First-principles data

We ran r²SCAN+rVV10 on tetragonal Pd₂TlH in I4̄m2, #119 and found that its magnetic moment is 0.00 μB per formula unit.

When orthorhombic HfTaC in Pnma, #62 is calculated with r2SCAN, the magnetic moment is 0.00 μB per formula unit.

When ThCr2Si2-type LaCo₂P₂ is calculated with WC (remark: other calculations of this phase find no net moment), the magnetic moment is 0.88 μB per formula unit.

We ran r2SCAN on cubanite (CuFe₂S₃) in Pnma, #62 and found that its magnetic moment is 0.00 μB per formula unit.